Computed values

According to r²SCAN with spin–orbit coupling, Y2Co12B7 (P-6) has a magnetocrystalline anisotropy energy of -0.16 meV per magnetic atom and a spin contribution to the magnetization of 0.11 T.
According to r²SCAN with spin–orbit coupling, FeNi (Pmma, No. 51) has a magnetocrystalline anisotropy energy of 0.044 meV per magnetic atom, a μ₀H_K of 0.84 T, a κ (magnetic hardness) of 0.47, a BH_max limit of 683 kJ/m³ and a spin contribution to the magnetization of 1.86 T. Measurements on FeNi (Fm-3m) find a saturation magnetisation of 1.6 T (300 K, saturation flux density, quasi-static).
At the r²SCAN with spin–orbit coupling level, FeRhPd2 (P4mm, No. 99) shows a magnetocrystalline anisotropy energy of 0.13 meV per magnetic atom, a κ (magnetic hardness) of 0.65, a BH_max limit of 206 kJ/m³ and a spin contribution to the magnetization of 1.02 T.